First-principles data

Formula  Space group  Theory  Result
La2ZnNiO6  C2/m  r2SCAN+U  cell volume V 230.0 Å³; number of formula units Z 2
trigonal Hf5NbC3  #157  hybrid DFT (HSE06)  cell volume V (9 atoms) 144.8 Å³
SbSO  I4/mmm  SevenNet-0 (machine-learned potential)  cell volume 211.8 Å³; number of formula units Z 4
tetragonal NiPd6Hg5  #123  DFT (r2SCAN)  cell volume (Z = 6) 1202 Å³
tetragonal SrBi2Ta2O9  #139  DFT (r2SCAN)  conventional cell volume 376.3 Å³; number of formula units Z 2; volume per atom 13.44 Å³
cubic Sr2MgReO6  #225  PET-OMat-S (machine-learned potential)  cell volume 507.2 Å³; number of formula units Z 4
rhombohedral NiAgRh5  #160  DFT (r2SCAN)  volume of the unit cell (hexagonal axes, 21 atoms) 290.1 Å³
MgTc2O8  P-3m1  DFT (r2SCAN)  cell volume V 177.6 Å³; number of atoms in the cell 11; volume per atom 16.15 Å³
tetragonal MgZr4N5  #87  DFT (PBEsol)  volume of the conventional unit cell (Z = 2) 230.6 Å³
tetragonal MgGeN2  #122  MS1  unit cell volume (16 atoms) 186.9 Å³
tetragonal TlCu4S3  #123  PET-OMat-S (machine-learned potential)  unit cell volume 141.9 Å³; number of formula units Z 1; volume per atom 17.74 Å³
orthorhombic Tl2BeCl4  #62  r2SCAN+rVV10  unit cell volume 713.7 Å³; number of atoms in the cell 28
tetragonal Rb2Mg2AsBi  #99  DFT (PBEsol)  volume of the unit cell 189.3 Å³; number of atoms in the cell 6
trigonal Bi4P2Se3  #164  r2SCAN+D3(BJ)  cell volume V (Z = 1) 242.8 Å³
tetragonal Nb4N3  -  MS-B86bl  unit cell volume (14 atoms) 165.8 Å³; volume per atom 11.84 Å³
rhombohedral SmThN2  #166  DFT (r2SCAN)  cell volume (hexagonal axes) 201.5 Å³; number of formula units Z 3; volume per atom 16.79 Å³
tetragonal Mg5CdPt4Au2  #139  DFT (r2SCAN)  unit cell volume 393.6 Å³; number of formula units Z 2; volume per atom 16.40 Å³
trigonal CsHgSbCl6  #149  PET-OMat-S (machine-learned potential)  unit-cell volume 335.9 Å³; number of formula units Z 1
trigonal KMgAlH6  #163  r2SCANh  cell volume V 235.1 Å³; number of formula units Z 2
trigonal YScCu2O4  #164  DFT (PBEsol)  unit cell volume (8 atoms) 110.6 Å³
rhombohedral Al4C3  -  MACE-MPA-0+D3(BJ) (machine-learned potential)  cell volume V (hexagonal axes, Z = 3) 239.2 Å³
tetragonal Mg3ZnO4  #123  hybrid DFT (HSE06)  unit-cell volume 75.28 Å³; number of formula units Z 1
tetragonal PtCu2In  #123  DFT (r2SCAN)  unit-cell volume (4 atoms) 58.51 Å³
monoclinic Sn2Ge3Te5  #12  DFT (PBE)  conventional cell volume (20 atoms) 591.8 Å³